{"formula": "cuprous bromide (CuBr)", "sg": "Cmcm", "xc": "r²SCAN+D4", "volume of the unit cell [Å³]": 170.0, "number of atoms in the cell": 8}
{"formula": "Li2Ga", "sg": "P-62m", "xc": "rev-vdW-DF2", "volume of the unit cell [Å³]": 148.2, "number of atoms in the cell": 9}
{"formula": "SnSi5Ge2C4", "sg": "Pm", "xc": "PET-MAD-S 1.6 (machine-learned potential)", "volume of the unit cell [Å³]": 180.2, "number of formula units Z": 1, "volume per atom [Å³]": 15.01}
{"formula": "In5AlN6", "sg": "P-4m2", "xc": "GGA-PBEsol", "volume of the unit cell (Z = 1) [Å³]": 174.6}